Computed values

At the DFT-HSE06 level, tetragonal Cu<sub>2</sub>CaSiS<sub>4</sub> (space group No. 121) (uniaxial [100] strain of +0.8%) shows a lowest optical phonon frequency at Γ (imaginary shown as negative) of 70.17 cm⁻¹.
According to DFT-PBEsol, cubic ZrSr<sub>6</sub>O<sub>8</sub> (space group No. 225) has a lowest optical phonon frequency at Γ (imaginary shown as negative) of 67.59 cm⁻¹, an orientationally averaged electronic relative permittivity ε<sub>r</sub>,∞ of 3.686, a zero-frequency electronic refractive index (directional average) of 1.920 and a linear birefringence (e-ray index minus o-ray index) of 0.000.
According to DFT-PBEsol, monoclinic Ga<sub>2</sub>Cu<sub>2</sub>SeTe<sub>3</sub> (space group No. 5) (-1.2% isotropic strain within the (001) plane) has a lowest optical phonon frequency at Γ (imaginary shown as negative) of 55.58 cm⁻¹.
At the DFT-PBEsol level, chalcopyrite MgSiAs2 (space group I-42d) shows a lowest optical phonon frequency at Γ (imaginary shown as negative) of 71.12 cm⁻¹, an orientation-averaged phonon thermal conductivity at room temperature of 11.61 W/mK, a basal-plane (⊥ c) lattice thermal conductivity at room temperature of 11.83 W/mK, a c-axis lattice thermal conductivity at room temperature of 11.18 W/mK and an isotopically pure lattice thermal conductivity κ<sub>pure</sub> at room temperature, averaged over x, y and z of 11.73 W/mK.
According to PET-MAD-S 1.6 (machine-learned potential), monoclinic Hf<sub>5</sub>Zr<sub>3</sub>Si<sub>8</sub> (space group No. 6) has a lowest optical phonon frequency at Γ (imaginary shown as negative) of 88.56 cm⁻¹.
At the DFT-HSE06 level, Sr2AgAuPd2Si4 (space group C222) shows a lowest optical phonon frequency at Γ (imaginary shown as negative) of 57.01 cm⁻¹.
At the DFT-PBEsol level, rhombohedral AlGa<sub>5</sub>P<sub>2</sub>As<sub>4</sub> (space group No. 146) (uniaxial [1-100] strain of +1.2%) shows a lowest optical phonon frequency at Γ (imaginary shown as negative) of 60.84 cm⁻¹.
At the r2SCAN+D3(BJ)-ATM level, tetragonal In<sub>2</sub>AgLiS<sub>4</sub> (space group No. 82) (lattice fixed to that of LiAgGa<sub>2</sub>S<sub>4</sub>) shows a lowest optical phonon frequency at Γ (imaginary shown as negative) of 20.21 cm⁻¹, an orientationally averaged electronic relative permittivity ε<sub>r</sub>,∞ of 5.631, a zero-frequency electronic refractive index (directional average) of 2.373 and a linear birefringence (e-ray index minus o-ray index) of -0.044.
According to SevenNet-l3i5 (machine-learned potential), rhombohedral ScGdO<sub>2</sub> (space group No. 166) (lattice fixed to that of LuScO<sub>2</sub>) has a lowest optical phonon frequency at Γ (imaginary shown as negative) of 84.71 cm⁻¹.
At the MACE-MPA-0 (machine-learned potential) level, monoclinic Sc<sub>2</sub>Ca<sub>2</sub>O<sub>5</sub> (space group No. 12) shows a lowest optical phonon frequency at Γ (imaginary shown as negative) of 141.8 cm⁻¹.
According to DFT-r2SCAN, tetragonal Ba<sub>2</sub>GeO<sub>4</sub> (space group No. 139) (uniaxial [001] strain of +1%) has a lowest optical phonon frequency at Γ (imaginary shown as negative) of 103.2 cm⁻¹.
At the HSEsol level, cubic InCuZr (space group No. 216) shows a lowest optical phonon frequency at Γ (imaginary shown as negative) of 180.6 cm⁻¹.
At the DFT-r2SCAN level, trigonal VMoTi<sub>2</sub>N<sub>4</sub> (space group No. 156) shows a lowest optical phonon frequency at Γ (imaginary shown as negative) of 152.7 cm⁻¹.
At the PET-OMat-S (machine-learned potential) level, orthorhombic Ni<sub>2</sub>RuCa<sub>2</sub> (space group No. 71) shows a lowest optical phonon frequency at Γ (imaginary shown as negative) of 127.0 cm⁻¹.
According to DFT-PBEsol, orthorhombic Pt<sub>2</sub>TiZrSi<sub>2</sub> (space group No. 26) has a lowest optical phonon frequency at Γ (imaginary shown as negative) of 78.43 cm⁻¹.
At the PET-OMat-S (machine-learned potential) level, hexagonal AgCuSr<sub>2</sub>P<sub>2</sub> (space group No. 187) shows a lowest optical phonon frequency at Γ (imaginary shown as negative) of 79.55 cm⁻¹.
According to DFT-HSE06, ZrNiZnSi2 (space group I-4m2) has a lowest optical phonon frequency at Γ (imaginary shown as negative) of 144.1 cm⁻¹.
According to HSEsol, tetragonal Ru<sub>2</sub>BaSb<sub>2</sub> (space group No. 139) has a lowest optical phonon frequency at Γ (imaginary shown as negative) of 93.28 cm⁻¹.
At the DFT-PBEsol level, tetragonal LiRbTe (space group No. 129) shows a lowest optical phonon frequency at Γ (imaginary shown as negative) of 58.27 cm⁻¹, an orientationally averaged electronic relative permittivity ε<sub>r</sub>,∞ of 4.602, an orientation-averaged phonon thermal conductivity at room temperature of 1.887 W/mK, a basal-plane (⊥ c) lattice thermal conductivity at room temperature of 2.320 W/mK, a c-axis lattice thermal conductivity at room temperature of 1.020 W/mK and an isotopically pure lattice thermal conductivity κ<sub>pure</sub> at room temperature, averaged over x, y and z of 1.936 W/mK.
At the DFT-r2SCAN level, CsRb2Ir3S6 (space group Cm) (+1% biaxial strain in the (001) plane) shows a lowest optical phonon frequency at Γ (imaginary shown as negative) of 71.52 cm⁻¹.
At the rVV10 level, white P (space group No. 2) (under 1 GPa) shows a lowest optical phonon frequency at Γ (imaginary shown as negative) of 24.13 cm⁻¹.
According to DFT-r2SCAN, pyrite-type SiN<sub>2</sub> (-2.4% isotropic strain within the (001) plane) has a lowest optical phonon frequency at Γ (imaginary shown as negative) of 416.9 cm⁻¹, an orientationally averaged electronic relative permittivity ε<sub>r</sub>,∞ of 5.108 and a zero-frequency electronic refractive index (directional average) of 2.260.
At the PET-OMat-S (machine-learned potential) level, orthorhombic CoRh<sub>2</sub>W (space group No. 40) shows a lowest optical phonon frequency at Γ (imaginary shown as negative) of 97.29 cm⁻¹.
According to DFT-PBEsol, rhombohedral Pd<sub>3</sub>PtSr<sub>2</sub> (space group No. 166) (-0.8% isotropic strain within the (10-10) plane) has a lowest optical phonon frequency at Γ (imaginary shown as negative) of 81.72 cm⁻¹.
At the DFT-r2SCAN level, monoclinic Na<sub>2</sub>KPOS<sub>3</sub> (space group No. 8) shows a lowest optical phonon frequency at Γ (imaginary shown as negative) of 80.02 cm⁻¹, an orientationally averaged electronic relative permittivity ε<sub>r</sub>,∞ of 3.207 and a zero-frequency electronic refractive index (directional average) of 1.791.
At the PET-OMAD-S (machine-learned potential) level, monoclinic PbTi<sub>4</sub>SiN<sub>2</sub> (space group No. 10) shows a lowest optical phonon frequency at Γ (imaginary shown as negative) of 41.32 cm⁻¹.
At the DFT-PBEsol level, tetragonal PtScMg (space group No. 107) shows a lowest optical phonon frequency at Γ (imaginary shown as negative) of 146.4 cm⁻¹.
At the DFT-r2SCAN level, tetragonal Zn<sub>4</sub>BeTe<sub>5</sub> (space group No. 119) shows a lowest optical phonon frequency at Γ (imaginary shown as negative) of 45.40 cm⁻¹, an orientation-averaged phonon thermal conductivity at room temperature of 13.25 W/mK, a basal-plane (⊥ c) lattice thermal conductivity at room temperature of 14.88 W/mK and an isotopically pure lattice thermal conductivity κ<sub>pure</sub> at room temperature, averaged over x, y and z of 13.79 W/mK.
According to DFT-PBEsol, orthorhombic LaGeN<sub>2</sub>F (space group No. 63) has a lowest optical phonon frequency at Γ (imaginary shown as negative) of -33.21 cm⁻¹.
At the DFT-r2SCAN level, cubic WGe (space group No. 198) (uniaxial [111] strain of -4.5%) shows a lowest optical phonon frequency at Γ (imaginary shown as negative) of 80.92 cm⁻¹.
At the HISS level, cubic InHgSc<sub>2</sub> (space group No. 225) shows a lowest optical phonon frequency at Γ (imaginary shown as negative) of 94.42 cm⁻¹.
At the DFT (LDA) level, HfNi2Si2 (space group I4/mmm) shows a lowest optical phonon frequency at Γ (imaginary shown as negative) of 143.6 cm⁻¹.